Computed values

[r2SCAN] monoclinic RbZn4(BO3)3 (#13): shear modulus of elasticity = 24 GPa, tensile modulus = 64 GPa
[r2SCAN] kesterite Ag2ZnSiS4: shear modulus of elasticity = 19 GPa, tensile modulus = 52 GPa